Simulation summary

According to DFT (r2SCAN), Ca2AgPt3 in R-3m has a volume of the unit cell (hexagonal axes) of 346.5 Å³ and a number of formula units Z of 3.
According to DFT-PBE, hcp nickel has a unit cell volume (2 atoms) of 21.80 Å³ and a volume per atom of 10.90 Å³.
According to r2SCAN+D4, (C3H6O)(Br2) in C2/c has a volume of the conventional unit cell (Z = 4) of 637.0 Å³.
According to DFT (r2SCAN), Ca5Ga9 in Cmcm has a cell volume of 1211 Å³ and a number of atoms in the cell of 56.